Calculated properties

We ran PBEsol+DMFT on a (100) slab of tetragonal AgNiCo₂ (I4/mmm, no. 139) (film 3.6 angstroms in thickness) and found that its linear specific heat coefficient γ is 223.60 mJ/(mol K²).
We ran r2SCAN on tetragonal AuNi₄La₂P₃ (P4̄m2, no. 115) and found that its energy above the convex hull is 127 meV/atom, its cohesive energy is 4.88 eV atom⁻¹, its DOS(EF) is 0.52 per eV per atom, its unenhanced Sommerfeld coefficient γ is 12.1 mJ/(mol K²), its calculated density is 8.25 g/cc and its heat of formation with spin-orbit effects included is -0.876 eV atom⁻¹.
We ran r2SCAN+rVV10 on monoclinic AuAgSe (P2₁, no. 4) and found that its Cv (T = 50 K) is 39.9 J/(mol K), its Cv (T = 100 K) is 59.7 J/(mol K), its Cv (T = 200 K) is 70.2 J/(mol K), its Cv (T = 298 K) is 72.6 J/(mol K), its Cv (T = 600 K) is 74.4 J/(mol K) and its Cv (T = 1000 K) is 74.7 J/(mol K).
When monoclinic InLa₆Te₅ (C2/m, no. 12) is calculated with r2SCAN+rVV10, the energy above the convex hull is 0.0 meV/atom, the cohesive energy is 5.03 eV atom⁻¹, the DOS(EF) is 0.50 per eV per atom, the unenhanced Sommerfeld coefficient γ is 14.2 mJ/(mol K²), the calculated density is 6.42 g/cc and the heat of formation with spin-orbit effects included is -1.648 eV atom⁻¹.
When hexagonal AlHfTi₆ (P6̄m2, no. 187) is calculated with PBEsol+DMFT, the linear specific heat coefficient γ is 21.200 mJ/(mol K²).
When LaCuC (C2/m) is calculated with r2SCAN, the energy above the convex hull is 28 meV/atom, the cohesive energy is 5.38 eV atom⁻¹, the DOS(EF) is 0.56 per eV per atom, the unenhanced Sommerfeld coefficient γ is 3.96 mJ/(mol K²) and the calculated density is 6.29 g/cc.
We ran PBEsol+DMFT on cubic AlCuRhSc (F4̄3m, no. 216) and found that its linear specific heat coefficient γ is 5.208 mJ/(mol K²).
When MnP-type vanadium monosulfide (VS) (shear strain of +1.5% between the [001] and [100] directions) is calculated with PBEsol+DMFT, the linear specific heat coefficient γ is 6.904 mJ/(mol K²).
We ran PBEsol+DMFT on Sr2CuO3 (Immm) (+1.5% biaxial strain in the (100) plane) and found that its linear specific heat coefficient γ is 2.820 mJ/(mol K²).
When Y2Co14B (P42/mnm) is calculated with r2SCAN, the energy above the convex hull is 13 meV/atom, the cohesive energy is 4.86 eV atom⁻¹, the DOS(EF) is 0.84 per eV per atom, the unenhanced Sommerfeld coefficient γ is 33.7 mJ/(mol K²) and the calculated density is 7.95 g/cc.
We ran r2SCAN on ilmenite-type zinc metagermanate (ZnGeO3) (R3̄, no. 148) and found that its mean atomic volume Vat (T = 300 K) is 9.98 A^3/atom, its mass density at 300 K is 6.19 g/cc, its bulk modulus K0 in the static approximation is 191 GPa, its volumetric elastic modulus at 0 K is 184 GPa, its volumetric elastic modulus at 300 K is 180 GPa and its heat capacity at constant pressure (T = 300 K) is 93.5 J/(mol K).
We ran r2SCAN on monoclinic Tb₃Si₂S₈I (C2/c, no. 15) and found that its vibrational entropy S_vib at T = 50 K is 56 J/(mol K), its vibrational entropy S_vib at T = 100 K is 153 J/(mol K), its vibrational entropy S_vib at T = 200 K is 312 J/(mol K), its vibrational entropy S_vib at T = 298 K is 428 J/(mol K), its vibrational entropy S_vib at T = 600 K is 655 J/(mol K) and its vibrational entropy S_vib at T = 1000 K is 830 J/(mol K).
We ran r2SCAN on tetragonal ordered Ta₂.₅Nb₀.₅Ir (P4̄m2, no. 115) and found that its energy above the convex hull is 0.0 meV/atom, its cohesive energy is 8.09 eV atom⁻¹, its DOS(EF) is 0.34 per eV per atom, its unenhanced Sommerfeld coefficient γ is 3.16 mJ/(mol K²), its calculated density is 16.89 g/cc and its heat of formation with spin-orbit effects included is -0.557 eV atom⁻¹.
When Y4Ir2Pd (R-3m) is calculated with r2SCAN, the energy above the convex hull is 0.0 meV/atom, the cohesive energy is 5.85 eV atom⁻¹, the DOS(EF) is 0.47 per eV per atom, the unenhanced Sommerfeld coefficient γ is 7.77 mJ/(mol K²), the calculated density is 8.81 g/cc and the heat of formation with spin-orbit effects included is -0.861 eV atom⁻¹.
When tetragonal FeNb₅ (P4/mmm, no. 123) (+1.6% (001) biaxial strain) is calculated with PBEsol+DMFT, the linear specific heat coefficient γ is 20.496 mJ/(mol K²).
We ran PBEsol+DMFT on a (010) slab of monoclinic Ni₂CoSe₄ (C2/m, no. 12) (film 7.2 angstroms in thickness) and found that its linear specific heat coefficient γ is 10.528 mJ/(mol K²).